MoNb (Cmme, orthorhombic)
functional: vdW-DF
wavenumber of the lowest-lying optical phonon at the Brillouin zone centre (negative if imaginary): 98.45 cm-1